First-principles data

| crystal | symmetry | case | theory | surface ionization energy [eV] |
|---|---|---|---|---|
| As2TeSe2 | P2_1/c | (010) slab | r2SCAN | 5.4 |
| BaAuSbTe3 | P2_1/m | (11-1) slab, top layer Te, then Ba, from the bulk band edges | HSE06 | 4.2 |
| Y3MoO7 | C222_1 | (001) slab, top layer Y2O3, then 2 O, from the bulk band edges | HSE06 | 3.6 |
| SrGaSiH | P3m1 | (11-20) slab, 4.2 Å film | LDA | 4.0 |
| Li2Sr3Sc2O5S2 | I4/mmm | (105) surface | r2SCAN | 4.0 |
| Ba2Cu2CoO2S2 | I4/mmm | (101) slab, top layer CoO, then S, from the bulk band edges | HSE06 | 4.8 |
| Ag2AuTaS4 | Pmn2_1 | (110) slab | r2SCAN+rVV10 | 5.7 |
| Mg3ZnO4 | Imm2 | (100) surface, 3.5 Å film | mBEEF | 5.5 |
| wurtz-stannite Cu2MgSiSe4 | - | (120) slab, top layer CuSe, then MgSe and Se, from the bulk band edges | r2SCAN | 5.0 |
| BaSr3Ti4O12 | I4mm | (100) slab, top layer Ti4O8, then BaSr3O4, from the bulk band edges | r2SCAN | 6.6 |
| Ba2Ag2NiO2Se2 | I4/mmm | (001) slab, top layer a half-occupied layer of Ag, then Se, from the bulk band edges | HSE06 | 5.6 |
| YAl3C3 | P6_3/mmc | (10-11) slab, top layer a half-occupied layer of Y, then AlC, from the bulk band edges | HSE06 | 3.9 |
| TlLuSe2 | R-3m | (0001) surface, ending in half a plane of Tl over Se, from the bulk band edges | HSE06 | 3.6 |
| CuMg2InS4 | I-42m | (110) slab, top layer CuInS2, then S, from the bulk band edges | r2SCAN | 5.7 |
| Ag2VO(P2O7) | P2_1/c | (011) slab, top layer a half-occupied layer of O, then a half-occupied layer of O and Ag2O, from the bulk band edges | HSE06 | 7.3 |
| arsenic selenide (As2Se3) | C2/m | (201) slab, top layer Se, then Se and As, from the bulk band edges | HSE06 | 5.5 |
| K4ZnP2 | R-3m | (0001) surface | r2SCAN | 2.5 |
| hafnium titanate (HfTiO4) | I-4m2 | (101) slab, top layer O, then Ti, from the bulk band edges | HSE06 | 8.7 |
| AgTiO(AsO4) | C2/c | (11-1) slab, top layer O, then Ti, from the bulk band edges | r2SCAN | 6.2 |
| PbMnBr4 | P2/m | ultrathin sheet, 1 layer | LDA | 6.2 |
| RbSc3F10 | Pmma | (001) surface, ending in half a plane of Sc over Rb, from the bulk band edges | HSE06 | 10.0 |
| ScRhZn4 | F-43m | (110) slab, top layer 2 Zn, then ScRhZn2, from the bulk band edges | r2SCAN | 3.8 |
| Zn3GaAlSe6 | R3 | (11-20) slab, top layer Zn, then Zn2Se3, from the bulk band edges | r2SCAN | 6.1 |
| Y6CrGe2S14 | P1 | (001) slab, top layer S, then S, Y, GeS, S, Y, YS, 2 S and Cr, from the bulk band edges | HSE06 | 5.3 |